Simulation summary

Compound & Symmetry & System & Functional & Remark & Absorption index k at 589 nm \\
\hline
manganese tetraboride & Pnnm, No. 58 & under uniaxial strain of +2.25% in the [100] direction & PBEsol & doubtful: two programs disagree under PBEsol & 1.245 \\
PbBi$_2$S$_4$ & Cmcm, No. 63 & - & r²SCAN & doubtful & 0.874 \\
As$_4$Se$_2$S$_3$ & C2/c, No. 15 & under uniaxial strain of -2.4% in the [100] direction & rev-vdW-DF2 & doubtful & 1.660 \\
Ba$_2$BiSbO$_6$ & Cm, No. 8 & - & HSE06 & doubtful & 0.361 \\